Task: estimate the DFT-PBEsol result for MoCo4Al5 [P4/mmm, #123] (-1% biaxial strain parallel to (100)).
Answer: average volume per atom 11.9 Å3/atom

Q: What does DFT-HSE06 give for the Hf_Si–Si_N complex in beta-silicon nitride (remark: some electrons of Hf_Si–Si_N(-3) may be the host's own; some electrons of Hf_Si(-2) may be the host's own)?
A: The E_b (positive = bound) for (Hf_Si–Si_N)[−3] formed from Hf_Si[−2] + Si_N[−1] is -0.04 eV.

Task: estimate the DFT-r2SCAN result for CrUS3 [Pnma, #62].
Answer: small-sphere absorption in water over the 400–700 nm range 7.4 μm²/μm³ and small-sphere absorption in water over the 700–1350 nm range 6.4 μm²/μm³

Q: What does DFT-r2SCAN give for Ti3Nb3Sb2 [R32, #155]?
A: The L* (CIELAB colour) is 80, the redness (a*) is 0.00, the b* coordinate in CIELAB colour space is 3 and the chroma C* is 3.